{"compound": "C11H22N2S4", "space_group": "P21", "method": "r²SCAN+SOC", "magnitude of the valence-band spin splitting [meV]": 3, "CB spin splitting [meV]": 0.00}
{"compound": "SrMg2S3", "space_group": "P-3m1", "method": "r²SCAN+SOC", "magnitude of the valence-band spin splitting [meV]": 0.00, "spin-splitting coefficient αVB [eV Å]": 0.00, "CB spin splitting [meV]": 0.00, "CB spin-splitting coefficient α [eV Å]": 0.00}
{"compound": "RbNaCdSe2", "space_group": "P3m1", "method": "r²SCAN+SOC", "magnitude of the valence-band spin splitting [meV]": 0.00, "CB spin splitting [meV]": 0.00}
{"compound": "Hf(Se2O5)(SeO4)", "space_group": "Cc", "method": "r²SCAN+SOC", "magnitude of the valence-band spin splitting [meV]": 0.00, "CB spin splitting [meV]": 21, "CB spin-splitting coefficient α [eV Å]": 0.20}
{"compound": "Li2AgPaSe4", "space_group": "P2/m", "method": "r²SCAN+SOC", "magnitude of the valence-band spin splitting [meV]": 0.00, "spin-splitting coefficient αVB [eV Å]": 0.00, "CB spin splitting [meV]": 0.00, "CB spin-splitting coefficient α [eV Å]": 0.00}
{"compound": "BaGa2Si2O8", "space_group": "C2/c", "method": "r²SCAN+SOC", "magnitude of the valence-band spin splitting [meV]": 0.00, "spin-splitting coefficient αVB [eV Å]": 0.00, "CB spin splitting [meV]": 0.00, "CB spin-splitting coefficient α [eV Å]": 0.00}
{"compound": "Cs2SrMgI6", "space_group": "Fm-3m", "method": "r²SCAN+SOC", "magnitude of the valence-band spin splitting [meV]": 0.00, "spin-splitting coefficient αVB [eV Å]": 0.00, "CB spin splitting [meV]": 0.00, "CB spin-splitting coefficient α [eV Å]": 0.00}
{"compound": "C7H12N4O3S", "space_group": "P2_1", "method": "r²SCAN+SOC", "magnitude of the valence-band spin splitting [meV]": 0.00, "CB spin splitting [meV]": 0.00}
{"compound": "NaSnClF2", "space_group": "P2_1/m", "method": "r²SCAN+SOC", "magnitude of the valence-band spin splitting [meV]": 0.00, "spin-splitting coefficient αVB [eV Å]": 0.00, "CB spin splitting [meV]": 0.00, "CB spin-splitting coefficient α [eV Å]": 0.00}
{"compound": "KBaAuS2", "space_group": "P2/c", "method": "r²SCAN+SOC", "magnitude of the valence-band spin splitting [meV]": 0.00, "spin-splitting coefficient αVB [eV Å]": 0.00, "CB spin splitting [meV]": 0.00, "CB spin-splitting coefficient α [eV Å]": 0.00}
{"compound": "Sr4NiO6", "space_group": "R-3c", "method": "r²SCAN+SOC", "magnitude of the valence-band spin splitting [meV]": 0.00, "spin-splitting coefficient αVB [eV Å]": 0.00, "CB spin splitting [meV]": 0.00, "CB spin-splitting coefficient α [eV Å]": 0.00}
{"compound": "K6O(AsO4)Cl", "space_group": "F-43m", "method": "r²SCAN+SOC", "magnitude of the valence-band spin splitting [meV]": 0.00, "CB spin splitting [meV]": 0.00}
{"compound": "CsMg3ZnP3", "space_group": "Pmm2", "method": "r²SCAN+SOC", "magnitude of the valence-band spin splitting [meV]": 12, "spin-splitting coefficient αVB [eV Å]": 0.42, "CB spin splitting [meV]": 0.00}
{"compound": "Rb3Ba2PaO6", "space_group": "C2/m", "method": "r²SCAN+SOC", "magnitude of the valence-band spin splitting [meV]": 0.00, "spin-splitting coefficient αVB [eV Å]": 0.00, "CB spin splitting [meV]": 0.00, "CB spin-splitting coefficient α [eV Å]": 0.00}
{"compound": "C2H6KN4O4P", "space_group": "Fdd2", "method": "r²SCAN+SOC", "magnitude of the valence-band spin splitting [meV]": 0.00, "CB spin splitting [meV]": 0.00}
{"compound": "Rb6AgCl5", "space_group": "C2/m", "method": "r²SCAN+SOC", "magnitude of the valence-band spin splitting [meV]": 0.00, "spin-splitting coefficient αVB [eV Å]": 0.00, "CB spin splitting [meV]": 0.00, "CB spin-splitting coefficient α [eV Å]": 0.00}
{"compound": "KLiSn2Cl6", "space_group": "P1", "method": "r²SCAN+SOC", "magnitude of the valence-band spin splitting [meV]": 4, "spin-splitting coefficient αVB [eV Å]": 0.11, "CB spin splitting [meV]": 21, "CB spin-splitting coefficient α [eV Å]": 0.19}
{"compound": "NaAgPdF6", "space_group": "P-31c", "method": "r²SCAN+SOC", "magnitude of the valence-band spin splitting [meV]": 0.00, "spin-splitting coefficient αVB [eV Å]": 0.00, "CB spin splitting [meV]": 0.00, "CB spin-splitting coefficient α [eV Å]": 0.00}
{"compound": "HgGa2Te2S2", "space_group": "C2", "method": "r²SCAN+SOC", "magnitude of the valence-band spin splitting [meV]": 18, "spin-splitting coefficient αVB [eV Å]": 0.54, "CB spin splitting [meV]": 0.00, "CB spin-splitting coefficient α [eV Å]": 0.19}
{"compound": "Sr2Mg3H10", "space_group": "C2/m", "method": "r²SCAN+SOC", "magnitude of the valence-band spin splitting [meV]": 0.00, "spin-splitting coefficient αVB [eV Å]": 0.00, "CB spin splitting [meV]": 0.00, "CB spin-splitting coefficient α [eV Å]": 0.00}
{"compound": "C4H8Cl2O2Sn", "space_group": "P2_1/c", "method": "r²SCAN+SOC", "magnitude of the valence-band spin splitting [meV]": 0.00, "spin-splitting coefficient αVB [eV Å]": 0.00, "CB spin splitting [meV]": 0.00, "CB spin-splitting coefficient α [eV Å]": 0.00}
{"compound": "Ca2(SO3)2·H2O", "space_group": "Pbcn", "method": "r²SCAN+SOC", "magnitude of the valence-band spin splitting [meV]": 0.00, "spin-splitting coefficient αVB [eV Å]": 0.00, "CB spin splitting [meV]": 0.00, "CB spin-splitting coefficient α [eV Å]": 0.00}
{"compound": "TiSn(PO4)2", "space_group": "P2_1/m", "method": "r²SCAN+SOC", "magnitude of the valence-band spin splitting [meV]": 0.00, "spin-splitting coefficient αVB [eV Å]": 0.00, "CB spin splitting [meV]": 0.00, "CB spin-splitting coefficient α [eV Å]": 0.00}
{"compound": "β-NaN3", "method": "r²SCAN+SOC", "magnitude of the valence-band spin splitting [meV]": 0.00, "spin-splitting coefficient αVB [eV Å]": 0.00, "CB spin splitting [meV]": 0.00, "CB spin-splitting coefficient α [eV Å]": 0.00}